{"compound": "yttrium fluorosulfide", "space_group": "P63/mmc", "system": "F vacancy, 2d position, fractional coordinates 1/3, 2/3, 0.75, growth conditions that best promote this defect", "method": "r²SCAN with HSE06 band edges", "remark": "The perfect crystal gains by a distortion that a defect or a carrier set off in another calculation, so it is probably unstable at 0 K, and these numbers are for the undistorted form", "formation energy with the Fermi level at midgap [eV]": -1.74}
{"compound": "Co3 Th1", "space_group": "R-3m", "method": "DFT-r2SCAN", "energy above the ground-state hull [meV/atom]": 54, "E_coh [eV per atom]": 5.07, "D_calc [g/cm^3]": 11.23, "energy of formation including the spin-orbit interaction [eV per atom]": -0.057}
{"compound": "Sc3 Se5", "space_group": "P-1", "method": "r²SCAN+rVV10", "D_calc [g/cm^3]": 4.57, "energy above the convex hull of competing phases [meV/atom]": 74, "E_coh [eV per atom]": 5.05}
{"compound": "Br4 Ge1 Mn1", "space_group": "C2/m", "method": "r²SCANh", "magnetic moment per atom [μB/atom]": 0.8}
{"compound": "C2 N1 Ti6", "space_group": "P42/mnm", "method": "r²SCAN with the coupling to phonons", "linear specific heat coefficient γ_el (r2SCAN, incl. any SOC correction) [mJ/(mol K²)]": 16.24}
{"compound": "Cu1 Hf2 Pt1", "space_group": "P21/m", "method": "DFT-r2SCAN", "stiffness coefficient c11 [GPa]": 254, "stiffness coefficient c12 [GPa]": 133, "stiffness coefficient c13 [GPa]": 123, "stiffness coefficient c22 [GPa]": 255, "stiffness coefficient c23 [GPa]": 131, "stiffness coefficient c33 [GPa]": 202}
{"compound": "Ir3 Sc2 Zr1", "space_group": "P4/mmm", "method": "DFT-r2SCAN", "modulus of rigidity (G) [GPa]": 76.0, "Young's modulus [GPa]": 200, "ν": 0.31, "D_calc [g/cm^3]": 12.3, "hydrostatic bulk modulus [GPa]": 178, "A_U": 0.06}
{"compound": "Ge5 La1", "space_group": "Immm", "system": "(100) biaxial strain, ε = +2.25%", "method": "DFT-HSE06", "wavenumber of the lowest-lying optical phonon at the Brillouin zone centre (negative if imaginary) [1/cm]": 74.44}
{"compound": "ordered Ti0.25Hf0.75B", "space_group": "Pmm2", "method": "DFT-PBEsol", "ΔH_f [eV per atom]": -0.8}
{"compound": "Cu1 Ru2 Ta1", "space_group": "I-4m2", "method": "MACE-MPA-0 (machine-learned potential)", "atomic volume [Å³ per atom]": 14}
{"compound": "Cl1 F3 Fr1", "space_group": "I4/mmm", "method": "DFT-r2SCAN", "m_n* parallel to the (001) plane [m_0]": 2.9, "electron effective mass along c [m_0]": 32}
{"compound": "Bi2 Ca1 Pd3", "space_group": "C2/m", "method": "DFT-r2SCAN", "plasma energy ħω_p [eV]": 3.71, "Fermi velocity v_F (rms) [×10⁵ m/s]": 5.26, "product of resistivity and mean free path [×10⁻¹⁶ Ω m²]": 20.2, "smallest intraband plasma frequency [eV]": 2.63, "largest intraband plasma frequency [eV]": 4.54, "best-axis ρλ [×10⁻¹⁶ Ω m²]": 13.5}